Computed values

* Mo1 O6 Sc1 Sr2 in C2/m: r2SCAN+U incompressibility 161 GPa
* Ga3 In1 N6 Sc2 in P-3m1: r²SCAN hole effective mass m_h* harmonically averaged over directions 0.745 mₑ